Simulation summary

- monoclinic VAsO₄ (P2₁/c, No. 14): r²SCAN isochoric heat capacity (50 K) 13.2 J/(mol K), isochoric heat capacity (100 K) 41.4 J/(mol K), isochoric heat capacity (200 K) 83.4 J/(mol K), isochoric heat capacity (298 K) 106.8 J/(mol K), isochoric heat capacity (600 K) 135.0 J/(mol K), isochoric heat capacity (1000 K) 144.0 J/(mol K)
- monoclinic Au₁₀PdCu (C2/m, No. 12): PBEsol+DMFT electronic heat capacity coefficient γ 10.31 mJ/(mol K²)
- skutterudite Pt₄NdGe₁₂: r²SCAN (remark: 4f levels left out) energy above hull 31 meV/atom, states at Fermi level 0.53 per eV per atom, unenhanced Sommerfeld coefficient 21.2 mJ/(mol K²), density 9.23 g/cm³, formation energy with spin-orbit coupling -0.371 eV/atom
- MnNi14Zn (Amm2): r²SCAN energy above hull 46 meV/atom, cohesive energy 4.40 eV/atom, states at Fermi level 0.99 per eV per atom, unenhanced Sommerfeld coefficient 37.3 mJ/(mol K²), density 9.02 g/cm³
- high-temperature barium germanate (BaGeO3): r²SCAN isochoric heat capacity (50 K) 27.5 J/(mol K), isochoric heat capacity (100 K) 53.0 J/(mol K), isochoric heat capacity (200 K) 81.5 J/(mol K), isochoric heat capacity (298 K) 97.5 J/(mol K), isochoric heat capacity (600 K) 115.5 J/(mol K), isochoric heat capacity (1000 K) 121.0 J/(mol K)
- monoclinic Al₂GaMg₆ (C2/c, No. 15): r²SCAN energy above hull 65 meV/atom, cohesive energy 2.25 eV/atom, states at Fermi level 0.37 per eV per atom, unenhanced Sommerfeld coefficient 7.83 mJ/(mol K²), density 2.42 g/cm³
- trigonal In₂V₃TiC₂ (P3m1, No. 156): r²SCAN energy above hull 5 meV/atom, cohesive energy 5.36 eV/atom, states at Fermi level 0.52 per eV per atom, unenhanced Sommerfeld coefficient 9.68 mJ/(mol K²), density 6.89 g/cm³
- tetragonal Zn₂AuRh (I4/mmm, No. 139): r²SCAN energy above hull 33 meV/atom, cohesive energy 3.32 eV/atom, states at Fermi level 0.22 per eV per atom, unenhanced Sommerfeld coefficient 2.12 mJ/(mol K²), density 12.52 g/cm³, formation energy with spin-orbit coupling -0.383 eV/atom
- tetragonal AlAuFe₂ (P4mm, No. 99): r²SCAN energy above hull 75 meV/atom, cohesive energy 4.24 eV/atom, states at Fermi level 0.34 per eV per atom, unenhanced Sommerfeld coefficient 3.24 mJ/(mol K²), density 10.13 g/cm³, formation energy with spin-orbit coupling -0.163 eV/atom
- PdRu₂Hf₃, slab cut parallel to the (101) plane, ~12 Å slab cut parallel to {310} of the cubic parent structure, with Os occupying the outermost Ru sites: PBEsol+DMFT electronic heat capacity coefficient γ 9.954 mJ/(mol K²)
- monoclinic KSbO₂ (C2/c, No. 15): r²SCAN vibrational entropy (50 K) 14.8 J/(mol K), vibrational entropy (100 K) 40.4 J/(mol K), vibrational entropy (200 K) 82.4 J/(mol K), vibrational entropy (298 K) 114.0 J/(mol K), vibrational entropy (600 K) 177.2 J/(mol K), vibrational entropy (1000 K) 226.8 J/(mol K)
- hexagonal ZnAuLa (P6₃/mmc, No. 194): r²SCAN energy above hull 0.0 meV/atom, cohesive energy 3.67 eV/atom, states at Fermi level 0.63 per eV per atom, unenhanced Sommerfeld coefficient 4.44 mJ/(mol K²), density 9.55 g/cm³, formation energy with spin-orbit coupling -0.750 eV/atom